[HSE06 hybrid DFT] O62.5Al25Si12.5 glass, O_i center, mean over sites (remark: this method failed its lab check; a learned potential made the glass; HSE06 spreads holes too much in silica): (0/2-) transition level above the valence band = 2.21 eV, (0/2-) transition level below the conduction band = 3.53 eV
[r2SCAN meta-GGA] SrGa2P2 (P6_3/mmc, #194): m_h (∥ ab) = 0.39 m0, hole effective mass along the c axis = 0.088 m0
[r2SCAN meta-GGA] PrAgAl2 (R-3m, #166): heat of formation = -0.4 eV atom⁻¹
[HSE06 hybrid DFT] Sr2GeO4 (P-3m1, #164): theoretical smallest direct band-gap energy E_g,dir = 4.46 eV
[r²SCAN+U] BaMn(SO4)2 (P321, #150): Pugh's ductility index (B/G) = 1.23, speed of longitudinal sound waves = 4.23 km/s, shear sound velocity = 2.64 km/s, average speed of sound = 2.91 km/s, θ_D = 356 K, minimum lattice thermal conductivity κ_min = 0.89 W/mK
[HSE06 hybrid DFT] Mg3P2 (Ia-3), interstitial Li: (+/0) donor level above the valence band = 2.20 eV, (+/0) donor level below the conduction band = 0.04 eV
[r2SCAN meta-GGA] Pd4Au4Bi (I4/mmm, #139): mean imaginary part of the interband dielectric function from 800 to 2500 nm = 51
[DFT (PBEsol)] Ag2ZnGeSe2Te2 (C2, #5): average volume per atom = 27 Å3/atom
[r2SCAN meta-GGA] AgPdO(AsO4) (C2/c, #15): theoretical VBM–CBM gap = 0.0 eV
[r²SCAN+rVV10 with HSE06 band edges] cristobalite-like GeSe2 (I-42d), Se on Ge's site, in the growth that favours it most: charge-state +2 formation energy (E_F at the VB maximum) = 0.59 eV, charge-state +1 formation energy (E_F at the VB maximum) = 1.24 eV, charge-state 0 formation energy (E_F at the VB maximum) = 1.49 eV, charge-state -1 formation energy (E_F at the VB maximum) = 2.96 eV, charge-state -2 formation energy (E_F at the VB maximum) = 4.80 eV
[r2SCAN meta-GGA] Ti6PdAl3 (P2_1/m, #11): first-neighbor distance r(Ti–Ti) = 2.68 Å, shortest Ti–Pd bond length = 2.74 Å, shortest Pd–Al bond length = 2.75 Å, shortest Ti–Al bond length = 2.76 Å
[PET-OMAD-S (machine-learned potential)] ZrAuCd4 (P6/mmm, #191), on the lattice of ZrAuZn4: softest optical mode frequency at q = 0 (negative if unstable) = -76.74 cm^-1
[r²SCAN+rVV10] LaBiIn2Se4 (P2/m), (001) surface, ending in half a plane of In over 2 Se: E_surf = 0.2 J m⁻²
[HSE06+D3] B17PN18 (P3m1, #156): crystal density = 2.15 g/cm3, energy relative to competing phases = 73 meV per atom
[r2SCAN meta-GGA] Na4Sn3F10 (C2/c, #15): CBM effective mass = 2.50 m0
[r2SCAN meta-GGA] Rh2IrGa8 (C2/m, #12): C44 = 59.4 GPa, C55 = 51.4 GPa, C66 = 45.7 GPa, C15 = -5.0 GPa, C25 = -0.3 GPa, C35 = -14.2 GPa